Calculated properties

Task: estimate the hybrid DFT (HSE06) result for a complex of a magnesium-for-hafnium substitution and an aluminum-for-hafnium substitution (MgHf–AlHf) in monoclinic hafnium oxide in #14 (remark: the host may rearrange around Al_Hf–Mg_Hf(-1)).
Answer: metastable E(−/2−) - E_VBM 2.21 eV and metastable E_CBM - E(−/2−) 3.48 eV